First-principles data

## hexagonal TaGeSe2 [P-6m2, #187]
PET-MAD-S 1.6 (machine-learned potential) results
minimum optical phonon frequency ω_min at the Γ point (imaginary modes negative): 34.19 cm⁻¹